Calculated properties

r²SCAN run on rhombohedral SnGa3In6 [R32, #155] finished: cohesive energy = 2.55 eV/atom, states at Fermi level = 0.37 per eV per atom, unenhanced Sommerfeld coefficient = 8.8 mJ/(mol K²), density = 6.78 g/cm³, formation energy with spin-orbit coupling = 0.071 eV/atom